DFT results

DFT (LDA) predicts that Re6OsIr (P-6m2) has a reflectance at a wavelength of 58.4 nm from time-dependent density functional theory of 45.9 %, a reflectance at a wavelength of 30.4 nm from time-dependent density functional theory of 0.32 %, a TD-DFT optical penetration depth δp at λ = 58.4 nm of 3.9 nm and a TD-DFT optical penetration depth δp at λ = 30.4 nm of 27.6 nm. DFT-r2SCAN gives MgW3O9 (magnesium tungsten oxide) (P-3m1, #164) a reflectance at a wavelength of 58.4 nm from time-dependent density functional theory of 5.43 %, a reflectance at a wavelength of 30.4 nm from time-dependent density functional theory of 0.28 %, a TD-DFT optical penetration depth δp at λ = 58.4 nm of 10.7 nm and a TD-DFT optical penetration depth δp at λ = 30.4 nm of 23.9 nm.